Computed values

| formula | symmetry | functional | cell volume (12 atoms) [Å³] |
|---|---|---|---|
| Ti-W compound Ti<sub>2</sub>W | Cmcm | r2SCAN+SOC | 197.6 |